Computed values

Mn₂Pt₉Sc [P4/mmm]
functional: r2SCAN
bulk resistivity times mean free path along the axis where the product is largest: 11.6 ×10⁻¹⁶ Ω m²
transport spin polarization Pt: 12 %

Ba5Ca2Nb3O15 [I4/m]
functional: r2SCAN
mass density: 5.67 g/cm3

Ag₂ScZn₁₀ [Fmmm]
functional: r2SCAN
occupation n_3d per Sc atom: 2.2
DOS-weighted average of E − EF over occupied Sc 3d states: -1.39 eV
occupation n_4d per Ag atom: 9.8
DOS-weighted average of E − EF over occupied Ag 4d states: -5.57 eV
occupation n_3d per Zn atom: 10
DOS-weighted average of E − EF over occupied Zn 3d states: -7.68 eV

BFeMn [P1̄]
functional: r2SCAN
Vzz at the B nucleus: 0.59 ×10²¹ V/m²
asymmetry parameter of the electric field gradient at B: 0.09
magnitude of the B quadrupole coupling constant: 0.581 MHz
highest-frequency B NQR line: 0.291 MHz

AuTaTi₂ [P4/mmm]
functional: r2SCAN
magnitude of the Ta quadrupole coupling constant: 2071 MHz
highest-frequency Ta NQR line: 444 MHz

AlVTe2O8 [P21/c]
functional: r2SCAN+rVV10
effective mass of electrons along the crystallographic a axis: 1.5 m_0
me*[010]: 3.1 m_0

Bi₂FeO₈Sb [Cmmm]
functional: HSE06
maximum absolute local magnetic moment on Fe (atomic-sphere integration): 3.96 μ_B
maximum absolute local magnetic moment on O (atomic-sphere integration): 0.12 μ_B

Ba₂In₂Sn [C2/m]
functional: r2SCAN
average QTAIM atomic volume of Ba: 32.6 Å^3
average QTAIM atomic volume of In: 41.2 Å^3
average QTAIM atomic volume of Sn: 41.7 Å^3

In₂ScSe₄ [R3̄m], atomically thin sheet, 1 monolayer
functional: HSE06+D3(BJ)
calculated band-gap energy: 0.00 eV

Tl4H4TeSe3 [P1]
functional: HSE06+D3
remark: doubtful: the cell may not be fully relaxed
ω_max(Γ) of the simulation cell: 4294 1/cm

MgSe₂Zn [I4̄2d]
functional: r2SCAN+rVV10
C11: 76.6 GPa
C12: 49.4 GPa
C13: 50.2 GPa
C33: 74.1 GPa
C44: 31.9 GPa
C66: 29.9 GPa

Ga₃SbSe₄Te₂ [Cm]
functional: r2SCAN
lowest optical-branch frequency at the BZ center (negative for an imaginary mode): 32.08 1/cm

melt-quenched amorphous 80.9HfO₂-6.4Al₂O₃-12.8ZrO₂ (mol%)
functional: r2SCAN+rVV10
remark: a learned potential made the glass
ρ: 8.54 g/cm3

Fe₄NiPt [Cmmm], (001) biaxial strain, ε = -1.6%
functional: MVS
magnetic moment per atom: 2.09 Bohr magnetons per atom

MgZrZn4 [P6/mmm]
functional: r2SCAN
position of the reflectivity dip: 470 nm
reflectance at the dip: 43 %

Hf₂Mn₃Ta(112̄0) surface [P6₃/mmc]
functional: r2SCAN+rVV10
electron work function: 4.12 eV

AuCl₈Cu₂Na [P2/m]
functional: r2SCAN+rVV10
me* (DOS): 14 m_0
effective DOS Nc (T = 300 K): 1.3e+21 per cm³
energy separation to the next conduction band of the same spin: 0.00 eV
effective mass (holes): 11 m_0
hole DOS effective mass: 9.2 m_0
VB effective density of states at room temperature: 7e+20 per cm³

tetragonal Mn₂Au (110)/rhombohedral Al₂O₃ (0001) Schottky contact
functional: r2SCAN+rVV10 with HSE06 band edges
remark: this method failed a lab check: a barrier's change between two metals on one substrate
Schottky barrier to the conduction band: 4.41 eV
Schottky barrier to the valence band: 3.79 eV

CsZnPdF6 [Imma]
functional: r2SCAN
energy above hull (E_hull): 15 meV atom⁻¹
cohesive energy (E_coh): 3.54 eV atom⁻¹
mass density: 4.71 g/cm3

SSeY [I4/mmm]
functional: r2SCAN
first-neighbor distance r(Y–S): 2.77 angstrom
first-neighbor distance r(Se–Se): 2.81 angstrom

BaGaO₇ScZn₃ [P6₃mc], hole transport
functional: HSE06 + spin-orbit coupling
absolute Seebeck coefficient S(T = 300 K) at doping level N = 1e+18 cm⁻³: 746 μV K⁻¹
absolute Seebeck coefficient S(T = 300 K) at doping level N = 1e+19 cm⁻³: 548 μV K⁻¹
absolute Seebeck coefficient S(T = 300 K) at doping level N = 1e+20 cm⁻³: 350 μV K⁻¹
absolute Seebeck coefficient S(T = 300 K) at doping level N = 1e+21 cm⁻³: 155 μV K⁻¹

C₃₀H₂₄CuN₆O₁₀S₂ [P1̄]
functional: r2SCAN + spin-orbit coupling
orbital contribution to the Cu magnetic moment with spins oriented along [0.48 0.34 1]: 0.020 μ_B
orbital contribution to the Cu magnetic moment with spins oriented along [−0.81 1 −0.07]: 0.022 μ_B

AlWO4 [Cmmm], at 300 K
functional: r2SCAN+U
frequency ω at which the normalized cumulative κL reaches 50%: 98 1/cm
frequency ω at which the normalized cumulative κL reaches 90%: 304 1/cm

Ga₁₀La₂Pd(001) surface [I4/mmm], terminated by half a plane of La over Ga
functional: r2SCAN
mean specific surface energy: 1.13 J m⁻²
tensile surface stress averaged over both faces and all in-plane directions: 1.8 N/m

Hf2Pd2InBi [I-42d]
functional: r2SCAN
mn* parallel to the (001) plane: 0.48 m_0
electron effective mass along [001]: 0.69 m_0

Im-3m Ta(110) on P21/c LaVO4(010)
functional: r2SCAN+rVV10
remark: this method failed a lab check: work of separation
interface separation energy: 2.22 J m⁻²

SrPdPtGe2 [P4/nmm]
functional: r2SCAN
Vzz at the Sr nucleus: 1.48 ×10²¹ V/m²
asymmetry parameter of the electric field gradient at Sr: 0.00
magnitude of the Sr quadrupole coupling constant: 10.9 MHz
highest-frequency Sr NQR line: 1.81 MHz
Vzz at the Pd nucleus: 6.07 ×10²¹ V/m²
asymmetry parameter of the electric field gradient at Pd: 0.00

Ga₃InPSb₃ [P3m1], -3% [11̄00] uniaxial strain, lateral dimensions fixed
functional: PET-OMAD-S (machine-learned potential)
lowest optical-branch frequency at the BZ center (negative for an imaginary mode): 26.40 1/cm

CaF₆FeTl₂ [I4/mmm]
functional: HSE06
maximum absolute local magnetic moment on Fe (atomic-sphere integration): 3.46 μ_B

MgIn2 [I4/mmm]
functional: HSE06
cell volume per atom: 24.4 A^3/atom

(H3O)2TiF6 [P41212], (100) surface
functional: r2SCAN+rVV10
surface formation energy: 0.21 J m⁻²

CaCuGe₂Zn [I4̄m2]
functional: r2SCAN
position of the reflectivity dip: 580 nm
reflectance at the dip: 42 %